Compound & Space group & System & Functional & Remark & Result \\
\hline
HgS & P4_2/mnm & neutral S antisite on the Hg site (S(Hg)), 32-atom cell, Hg-rich & PBEsol & - & defect formation enthalpy ΔHf 2.4 eV \\
Al7P6As & Imm2 & neutral P monovacancy (V(P)) (site 1 of 3), 28-atom cell & r2SCAN & doubtful & total magnetic moment per cell 0.333 Bohr magnetons; maximum spin magnetic moment on a single atom 0.035 Bohr magnetons \\
Sr6MgCu2 & Immm & - & r2SCAN & - & E_f 0.0 eV/atom \\
Mg2PBr & R-3m & - & r2SCAN & - & ΔE(VB1–VB2) 0.00 eV \\
WMnP & Pnma & - & r2SCAN & - & principal component of the electric field gradient at the phosphorus site 1.42 ×10²¹ V/m²; P-site field-gradient asymmetry parameter 0.83 \\
MoFeGe & F-43m & - & r²SCAN+rVV10 & - & net magnetic moment μ 0.0 μ_B/atom \\
LaNi4In & Cmmm & - & r2SCAN & - & width of the hyperbolic region 0.00 eV; avg. Im ε_inter for λ from 800 to 2500 nm 48 \\
LaIrSi & P6_3/mmc & - & r2SCAN & - & DOS(EF) (with SOC) 0.87 per eV per atom; cohesive energy including spin-orbit coupling 5.98 eV/atom \\
YbPtIn (30-32) surface & P-62m & - & r2SCAN & - & vacuum work function 3.6 eV \\
BaSrNiVO6 & F-43m & - & PET-OMat-S (machine-learned potential) & - & lowest Γ-point phonon frequency excluding acoustic modes (imaginary reported as negative) -55.99 cm^-1 \\
RhSi4P4 & P1 & - & r2SCAN & - & incompressibility 109 GPa \\
Pb4GeSn3 & Amm2 & -2.4% biaxial strain in the (010) plane, other dimensions held & PBEsol & - & mean density of states in a window of roughly ±0.2 eV centred on EF 0.162 states/eV per atom; ΔE vs. the undeformed cell 11.76 meV/atom; average in-plane normal stress (+ tensile, − compressive) -2.276 GPa \\
Ba2Ag3Al4Ge & P-4m2 & - & r2SCAN & - & principal component of the electric field gradient at the barium site -4.23 ×10²¹ V/m²; Ba-site field-gradient asymmetry parameter 0.67; magnitude of the Ba quadrupole coupling constant 24.2 MHz; highest Ba NQR frequency 13.0 MHz; principal component of the electric field gradient at the germanium site -9.21 ×10²¹ V/m²; Ge-site field-gradient asymmetry parameter 0.00 \\
LiEuP4O12 & C2/c & - & r2SCAN & - & mean Bader basin volume V_Bader of Li 3.1 Å³; mean Bader basin volume V_Bader of Eu 14.9 Å³; mean Bader basin volume V_Bader of P 2.8 Å³; mean Bader basin volume V_Bader of O 16.1 Å³ \\
BaTiO3 & P63/mmc & - & r2SCAN & - & electron occupation of the 5p subshell per barium atom 5.9; mean energy of the filled barium 5p states measured from the valence band edge -10.59 eV; electron occupation of the 3d subshell per titanium atom 2.0; mean energy of the filled titanium 3d states measured from the valence band edge -3.15 eV; electron occupation of the 2p subshell per oxygen atom 5.1; mean energy of the filled oxygen 2p states measured from the valence band edge -2.13 eV \\
Ta3Pd2 & I4/mmm & - & r2SCAN & - & bare intraband plasma frequency ħω_p 5.10 eV; lowest unscreened intraband plasma energy over electric-field directions 3.42 eV; lowest plasmon energy 16.13 eV; solar absorptance αs (opaque) 41 %; daylight transmittance of a 10 nm film 23 %; width of the hyperbolic region 0.00 eV \\
melt-quenched amorphous germanium-silicon-antimony-tellurium (21 at.% Ge, 6 at.% Si, 28 at.% Sb and 45 at.% Te) & - & - & r²SCAN+rVV10 & a learned potential made the glass; this method failed its lab check; its conductivities tend to be low & kAF (T = 100 K) 0.136 W/mK; kAF (T = 150 K) 0.141 W/mK; kAF (T = 200 K) 0.143 W/mK; kAF (T = 250 K) 0.144 W/mK; kAF (T = 400 K) 0.145 W/mK; kAF (T = 500 K) 0.145 W/mK \\
HgCd3Se4 & P-43m & - & r²SCAN+rVV10 & - & ΔE_hull 9 meV/atom; energy of cohesion 2.54 eV/atom; volumetric mass density 6.21 g/cm^3; formation energy per atom including spin-orbit coupling -0.600 eV/atom \\
Sr5Al2As6 & Pbam & at 300 K & r²SCAN+rVV10 & - & heat-carrier mean free path (median) 32 nm; κ-weighted median phonon speed 2.5 km s⁻¹; median τ of heat-carrying phonons 12 ps \\
Au(AsF6)F & Imma & - & r2SCAN & - & energy separation to the next valence band of the same spin 0.19 eV \\
BaCuN & C2/c & electron carriers & r²SCAN+SOC & The undoped crystal's own electrons and holes change the coefficient by 10 μV/K or more up to 10¹⁹ per cm³ at 300 K, up to 10²⁰ at 600 K and up to 10²⁰ at 900 K, and the second set's often at heavier doping and lower temperature too. Those values hang on the gap, and on giving electrons and holes the same relaxation time. r2SCAN can close a real gap. HSE06 gives these bands a gap of 0.55 eV & Seebeck coefficient (1e+18 cm⁻³ doping, 900 K) -76 μV/K; Seebeck coefficient (1e+19 cm⁻³ doping, 900 K) -78 μV/K; Seebeck coefficient (1e+20 cm⁻³ doping, 900 K) -90 μV/K \\
BiHgF5 & C2/c & - & r2SCAN & - & DOS effective mass md* of the conduction band 3.4 m_e; effective density of states for electrons at T = 300 K 1.6e+20 per cm³; energy of the next conduction band above the lowest one 0.81 eV; mh 2.6 m_e; density of states effective mass of holes 6.7 m_e; Nv at 300 K 4.4e+20 per cm³ \\
KCd2InSe2S2 & Fmm2 & - & HISS & - & calculated E_gap 2.4 eV \\
Sr5Bi3F & I4/mcm & - & r²SCAN+SOC & - & valence-band spin-splitting energy 0.00 meV; valence-band spin-splitting strength αv 0.00 eV Å; spin-orbit-induced spin splitting in the conduction band 0.00 meV; spin-splitting coefficient α for conduction electrons 0.00 eV Å \\